Computed values

crystal, symmetry, theory, result
C₂₃H₁₂OS₂, C2, r²SCAN+rVV10, Vzz at the O nucleus -17.8 ×10²¹ V/m²; EFG asymmetry parameter η at the O site 0.35; absolute value of the nuclear quadrupole coupling constant of oxygen 11.0 MHz; frequency of the uppermost O NQR line 3.23 MHz
Ni₂IrZn₈ intermetallic, C2/m, r²SCAN, Vzz at the Ni nucleus 1.20 ×10²¹ V/m²; EFG asymmetry parameter η at the Ni site 0.65; absolute value of the nuclear quadrupole coupling constant of nickel 4.71 MHz; frequency of the uppermost Ni NQR line 2.51 MHz
CoGeNiO₄, P4₁22, r²SCAN+U, Vzz at the Ni nucleus -0.44 ×10²¹ V/m²; EFG asymmetry parameter η at the Ni site 0.29; absolute value of the nuclear quadrupole coupling constant of nickel 1.73 MHz; frequency of the uppermost Ni NQR line 0.876 MHz; Vzz at the Co nucleus -2.13 ×10²¹ V/m²; EFG asymmetry parameter η at the Co site 0.58
potassium lithium bismuth fluoride (KLiBi₂F₈), P-1, r²SCAN, Vzz at the K nucleus 1.11 ×10²¹ V/m²; EFG asymmetry parameter η at the K site 0.73; absolute value of the nuclear quadrupole coupling constant of potassium 1.62 MHz; frequency of the uppermost K NQR line 0.881 MHz; Vzz at the Li nucleus -0.33 ×10²¹ V/m²; EFG asymmetry parameter η at the Li site 0.18
MnNa₂O₈S₂, C2/c, r²SCAN+U, Vzz at the Na nucleus 0.96 ×10²¹ V/m²; EFG asymmetry parameter η at the Na site 0.90; absolute value of the nuclear quadrupole coupling constant of sodium 2.42 MHz; frequency of the uppermost Na NQR line 1.36 MHz; Vzz at the Mn nucleus 3.96 ×10²¹ V/m²; EFG asymmetry parameter η at the Mn site 0.01
C2I2F4, P21/c, r²SCAN+rVV10, Vzz at the C nucleus 2.76 ×10²¹ V/m²; EFG asymmetry parameter η at the C site 0.95; Vzz at the I nucleus 119 ×10²¹ V/m²; EFG asymmetry parameter η at the I site 0.07; absolute value of the nuclear quadrupole coupling constant of iodine 1987 MHz; frequency of the uppermost I NQR line 596 MHz
YFeF6, C2/m, r²SCAN+U+rVV10, Vzz at the Y nucleus 12.5 ×10²¹ V/m²; EFG asymmetry parameter η at the Y site 0.45; Vzz at the Fe nucleus 3.62 ×10²¹ V/m²; EFG asymmetry parameter η at the Fe site 0.15
LaMg₉Ag₃ intermetallic, C2/m, r²SCAN, Vzz at the La nucleus 4.74 ×10²¹ V/m²; EFG asymmetry parameter η at the La site 0.01; absolute value of the nuclear quadrupole coupling constant of lanthanum 23.6 MHz; frequency of the uppermost La NQR line 5.06 MHz
TiTaRhPt intermetallic, I-4m2, r²SCAN, Vzz at the Ti nucleus -0.69 ×10²¹ V/m²; EFG asymmetry parameter η at the Ti site 0.00; absolute value of the nuclear quadrupole coupling constant of titanium 4.12 MHz; frequency of the uppermost Ti NQR line 0.884 MHz; EFG asymmetry parameter η at the Ta site 0.00
Ca3V2Cu2P4, P-3m1, r²SCAN, Vzz at the V nucleus -3.58 ×10²¹ V/m²; EFG asymmetry parameter η at the V site 0.00; absolute value of the nuclear quadrupole coupling constant of vanadium 4.50 MHz; frequency of the uppermost V NQR line 0.965 MHz; Vzz at the Cu nucleus 11.4 ×10²¹ V/m²; EFG asymmetry parameter η at the Cu site 0.00
BaNi2Ge, Pmmn, r²SCAN, Vzz at the Ba nucleus -18.0 ×10²¹ V/m²; EFG asymmetry parameter η at the Ba site 0.12; absolute value of the nuclear quadrupole coupling constant of barium 103 MHz; frequency of the uppermost Ba NQR line 51.6 MHz; Vzz at the Ni nucleus 4.89 ×10²¹ V/m²; EFG asymmetry parameter η at the Ni site 0.23
potassium lithium zirconium oxide (K₂Li₁₄Zr₃O₁₄), Immm, r²SCAN, Vzz at the K nucleus -2.01 ×10²¹ V/m²; EFG asymmetry parameter η at the K site 0.18; absolute value of the nuclear quadrupole coupling constant of potassium 2.93 MHz; frequency of the uppermost K NQR line 1.47 MHz
Mn₂CoZn intermetallic, P4mm, r²SCAN, Vzz at the Co nucleus 2.42 ×10²¹ V/m²; EFG asymmetry parameter η at the Co site 0.00; absolute value of the nuclear quadrupole coupling constant of cobalt 24.6 MHz; frequency of the uppermost Co NQR line 5.27 MHz; Vzz at the Zn nucleus -1.06 ×10²¹ V/m²; EFG asymmetry parameter η at the Zn site 0.00
Zr₃In intermetallic, I4/mmm, r²SCAN, Vzz at the In nucleus 2.86 ×10²¹ V/m²; EFG asymmetry parameter η at the In site 0.00; absolute value of the nuclear quadrupole coupling constant of indium 53.4 MHz; frequency of the uppermost In NQR line 8.91 MHz
potassium osmium oxide (KOs₂O₆), P-1, r²SCAN, Vzz at the K nucleus -1.36 ×10²¹ V/m²; EFG asymmetry parameter η at the K site 0.71; absolute value of the nuclear quadrupole coupling constant of potassium 1.98 MHz; frequency of the uppermost K NQR line 1.07 MHz
barium gold antimonide (BaAuSb), P-6m2, r²SCAN+rVV10, Vzz at the Ba nucleus -3.82 ×10²¹ V/m²; EFG asymmetry parameter η at the Ba site 0.00; absolute value of the nuclear quadrupole coupling constant of barium 21.8 MHz; frequency of the uppermost Ba NQR line 10.9 MHz; Vzz at the Sb nucleus -24.8 ×10²¹ V/m²; EFG asymmetry parameter η at the Sb site 0.00
MoCrRh₆ intermetallic, P4/mmm, r²SCAN, Vzz at the Mo nucleus -1.21 ×10²¹ V/m²; EFG asymmetry parameter η at the Mo site 0.00; absolute value of the nuclear quadrupole coupling constant of molybdenum 0.643 MHz; frequency of the uppermost Mo NQR line 0.193 MHz; Vzz at the Cr nucleus 0.11 ×10²¹ V/m²; EFG asymmetry parameter η at the Cr site 0.00
ScNi₂Pt intermetallic, P4/mmm, r²SCAN, Vzz at the Sc nucleus 1.33 ×10²¹ V/m²; EFG asymmetry parameter η at the Sc site 0.00; absolute value of the nuclear quadrupole coupling constant of scandium 7.10 MHz; frequency of the uppermost Sc NQR line 1.52 MHz; Vzz at the Ni nucleus -0.83 ×10²¹ V/m²; EFG asymmetry parameter η at the Ni site 0.89
lanthanum platinum indium germanide (La₂Pt₄InGe₃), P-4m2, r²SCAN, Vzz at the La nucleus 5.37 ×10²¹ V/m²; EFG asymmetry parameter η at the La site 0.56; absolute value of the nuclear quadrupole coupling constant of lanthanum 26.8 MHz; frequency of the uppermost La NQR line 5.55 MHz; Vzz at the In nucleus -9.74 ×10²¹ V/m²; EFG asymmetry parameter η at the In site 0.00
copper indium sulfide (CuInS₂), R3m, r²SCAN, Vzz at the Cu nucleus 2.83 ×10²¹ V/m²; EFG asymmetry parameter η at the Cu site 0.00; absolute value of the nuclear quadrupole coupling constant of copper 15.1 MHz; frequency of the uppermost Cu NQR line 7.53 MHz; Vzz at the In nucleus -2.09 ×10²¹ V/m²; EFG asymmetry parameter η at the In site 0.00
HfTiMn₂ intermetallic, P4/mmm, r²SCAN, Vzz at the Hf nucleus -11.3 ×10²¹ V/m²; EFG asymmetry parameter η at the Hf site 0.00; absolute value of the nuclear quadrupole coupling constant of hafnium 917 MHz; frequency of the uppermost Hf NQR line 197 MHz; Vzz at the Ti nucleus 1.32 ×10²¹ V/m²; EFG asymmetry parameter η at the Ti site 0.00
Hf₃MnCo₂ intermetallic, P4/mmm, r²SCAN, Vzz at the Mn nucleus 2.02 ×10²¹ V/m²; EFG asymmetry parameter η at the Mn site 0.00; absolute value of the nuclear quadrupole coupling constant of manganese 16.1 MHz; frequency of the uppermost Mn NQR line 4.82 MHz; Vzz at the Co nucleus -1.31 ×10²¹ V/m²; EFG asymmetry parameter η at the Co site 0.00
CoCuGeS₄, Imma, r²SCAN, Vzz at the Cu nucleus 0.51 ×10²¹ V/m²; EFG asymmetry parameter η at the Cu site 0.45; absolute value of the nuclear quadrupole coupling constant of copper 2.70 MHz; frequency of the uppermost Cu NQR line 1.40 MHz; Vzz at the Co nucleus 1.38 ×10²¹ V/m²; EFG asymmetry parameter η at the Co site 0.76
YMgSn intermetallic, I4/mmm, r²SCAN, Vzz at the Y nucleus 1.81 ×10²¹ V/m²; EFG asymmetry parameter η at the Y site 0.00; Vzz at the Mg nucleus 0.44 ×10²¹ V/m²; EFG asymmetry parameter η at the Mg site 0.35; absolute value of the nuclear quadrupole coupling constant of magnesium 2.10 MHz; frequency of the uppermost Mg NQR line 0.615 MHz